formula	symmetry	system	functional	electronic heat capacity coefficient [mJ/(mol K²)]
Mn3FeRu12	Im-3m	-	PBEsol+DMFT	106.14
cubic HfMn4W	#216	uniaxially strained by +1.5% along [111]	PBEsol+DMFT	37.164
trigonal Hf2NbS10Zr2	#156	under biaxial strain of -0.5% in the (0001) plane	PBEsol+DMFT	8.03
(100) tetragonal Ni3Sb surface	#139	3.7 Å thick film	PBEsol+DMFT	19.060
monoclinic BiCo2In2Sn	#8	-	PBEsol+DMFT	15.642
monoclinic Al2CoPt	#4	uniaxially strained by +0.75% along [100]	PBEsol+DMFT	12.096
orthorhombic Co2Fe3MnNi2	#38	at 15 gigapascals	PBEsol+DMFT	106.56
tetragonal ordered VMn2Ge0.5Si0.5	#123	ordering with P4/mmm symmetry, 67% of pairs unlike	PBEsol+DMFT	17.128
tetragonal CaMnP2Rh	#119	-	PBEsol+DMFT	6.600
orthorhombic MoPd2	#71	-	PBEsol+DMFT	5.388
monoclinic AgCoTe4	#10	-	PBEsol+DMFT	6.864
hexagonal NbTe (niobium monotelluride)	#187	-	PBEsol+DMFT	4.188
NaBa2RuO6	Fm-3m	-	PBEsol+DMFT	23.21
MoAgGa2	P4/mmm	-	PBEsol+DMFT	6.424
tetragonal AgLiNi4Zr4	#83	-	PBEsol+DMFT	19.47
NbNi7	Fm-3m	on the lattice of NbRh7	PBEsol+DMFT	86.16
cubic CoInPdSc	#216	-	PBEsol+DMFT	19.868
orthorhombic B4Cr2Mn	#71	-	PBEsol+DMFT	34.923
(0001) hexagonal Mg2RuSn surface	#194	8.6 Å thick film	PBEsol+DMFT	5.648
cubic C4Ta3V	#221	uniaxially strained by +1.6% along [001]	PBEsol+DMFT	10.024
Co5Al	P-62m	(10-10) surface, 11.2 Å film	PBEsol+DMFT	111.42
orthorhombic C2CoY	#38	-	PBEsol+DMFT	4.692
trigonal Co7CuTa3Ti	#156	-	PBEsol+DMFT	62.47
Ti2V2CN3	Cmmm	-	PBEsol+DMFT	15.616